Computed values

| Crystal | Space group | Method | Result |
|---|---|---|---|
| Al$_5$CuAgNi | P3m1 | PBEsol+DMFT | computed E$_g$ 0.0 eV |
| UAgTl$_2$S$_4$ | P2/m | r2SCAN+rVV10 | V/N 24 A^3/atom |
| Hg2Cd3 | C2/m | DFT (PBEsol) | lowest q = 0 optical phonon frequency ν$_{opt}$ (minus sign if imaginary) 52.93 cm⁻¹ |
| orthorhombic InGaN$_2$(010) [wurtzite (10-10)]/hexagonal ZnO(10$\bar{1}$0) | - | r2SCAN+rVV10 with HSE06 band edges | VBO (InGaN$_2$ − ZnO) 1.02 eV; CBO (InGaN$_2$ − ZnO) 0.09 eV |